Y2Pt2Sn (Cmmm, no. 65); r2SCAN; lightness in the CIE L*a*b* color space 76; CIELAB a* -3; b* value 3; metric chroma C*ab 5
LaY2ZrN4 (P2/m, no. 10); r2SCAN; lightness in the CIE L*a*b* color space 49; CIELAB a* -6; b* value -10; metric chroma C*ab 11
BaCa2Al2Ge2 (Immm, no. 71); r2SCAN; lightness in the CIE L*a*b* color space 70; CIELAB a* -2; b* value -2; metric chroma C*ab 3
La3Ni7Si4 (C2/m, no. 12); r2SCAN; lightness in the CIE L*a*b* color space 78; CIELAB a* 2; b* value 6; metric chroma C*ab 6
SbAs2P (R3m, no. 160); r2SCAN+rVV10; lightness in the CIE L*a*b* color space 81; CIELAB a* 1; b* value -2; metric chroma C*ab 2
Ti2NiZn (P4/mmm, no. 123); r2SCAN; lightness in the CIE L*a*b* color space 75; CIELAB a* 0.00; b* value 2; metric chroma C*ab 2
SmCuCd (P-62m, no. 189); r2SCAN; lightness in the CIE L*a*b* color space 80; CIELAB a* -5; b* value 3; metric chroma C*ab 6
TaAl28 (I-43m, no. 217); r2SCAN; lightness in the CIE L*a*b* color space 95; CIELAB a* 0.00; b* value 0.00; metric chroma C*ab 0.00
Y2Au3Zn6 (P-62m, no. 189); r2SCAN; lightness in the CIE L*a*b* color space 88; CIELAB a* 1; b* value 6; metric chroma C*ab 7
Heusler ScPd2In (Fm-3m); r2SCAN; lightness in the CIE L*a*b* color space 65; CIELAB a* 12; b* value 0.00; metric chroma C*ab 12
Hf6ZrTi2 (P6/mmm); r2SCAN; lightness in the CIE L*a*b* color space 80; CIELAB a* -1; b* value 2; metric chroma C*ab 2
Pd12CuSn3 (P4/mmm); r2SCAN; lightness in the CIE L*a*b* color space 83; CIELAB a* 0.00; b* value 2; metric chroma C*ab 2
Ag2AuSn2 (P-1, no. 2); r2SCAN; lightness in the CIE L*a*b* color space 86; CIELAB a* 3; b* value 1; metric chroma C*ab 3
ordered CaIn0.2Ga0.8 (P4/mmm, no. 123); r2SCAN; lightness in the CIE L*a*b* color space 84; CIELAB a* 4; b* value 12; metric chroma C*ab 13
Rh5BeGa4 (P4/mmm, no. 123); r2SCAN; lightness in the CIE L*a*b* color space 74; CIELAB a* 0.00; b* value -1; metric chroma C*ab 1
TiNb6Pt (Amm2, no. 38); r2SCAN; lightness in the CIE L*a*b* color space 84; CIELAB a* 1; b* value 6; metric chroma C*ab 6
IrAl3 (Cmcm, no. 63); r2SCAN; lightness in the CIE L*a*b* color space 77; CIELAB a* 1; b* value 3; metric chroma C*ab 3
Hf2Zn3Ga3 (Pmmm, no. 47); r2SCAN; lightness in the CIE L*a*b* color space 79; CIELAB a* -2; b* value -2; metric chroma C*ab 3
GaAlSn (P2_1/m, no. 11); r2SCAN; lightness in the CIE L*a*b* color space 95; CIELAB a* 0.00; b* value 0.00; metric chroma C*ab 0.00
Ta5SnB2 (I4/mcm, no. 140); r2SCAN; lightness in the CIE L*a*b* color space 76; CIELAB a* 1; b* value 5; metric chroma C*ab 5
Zr4Ni3Ir (Pmm2, no. 25); r2SCAN; lightness in the CIE L*a*b* color space 79; CIELAB a* 1; b* value 4; metric chroma C*ab 4
Ba2AgAl4Ge3 (P-4m2); r2SCAN; lightness in the CIE L*a*b* color space 79; CIELAB a* -2; b* value 0.00; metric chroma C*ab 2
La4Pt2Au3 (P-3m1, no. 164); r2SCAN; lightness in the CIE L*a*b* color space 75; CIELAB a* 3; b* value 8; metric chroma C*ab 8
Zr2RhAl (Amm2, no. 38); r2SCAN; lightness in the CIE L*a*b* color space 80; CIELAB a* 3; b* value 5; metric chroma C*ab 6
Rb4LiCd3F12 (Im-3m, no. 229); r2SCAN; lightness in the CIE L*a*b* color space 15; CIELAB a* 0.00; b* value 2; metric chroma C*ab 2
Ta3SiC (Cmcm, no. 63); r2SCAN; lightness in the CIE L*a*b* color space 77; CIELAB a* 4; b* value 1; metric chroma C*ab 4
PdCu6Au (P-6m2, no. 187); r2SCAN; lightness in the CIE L*a*b* color space 84; CIELAB a* 0.00; b* value 6; metric chroma C*ab 6
Y2PtSe (R-3m, no. 166); r2SCAN; lightness in the CIE L*a*b* color space 59; CIELAB a* 13; b* value 8; metric chroma C*ab 15
Mg2ZrAl (P4/mmm, no. 123); r2SCAN; lightness in the CIE L*a*b* color space 77; CIELAB a* 3; b* value 4; metric chroma C*ab 5
ordered SrAu2Sn0.5Ge1.5 (P-4m2, no. 115); r2SCAN; lightness in the CIE L*a*b* color space 74; CIELAB a* 3; b* value -1; metric chroma C*ab 3
Ca2MgCu4 (I4/mcm, no. 140); r2SCAN; lightness in the CIE L*a*b* color space 83; CIELAB a* -1; b* value 7; metric chroma C*ab 7
BaPdZn (P213); r2SCAN; lightness in the CIE L*a*b* color space 76; CIELAB a* 5; b* value 3; metric chroma C*ab 5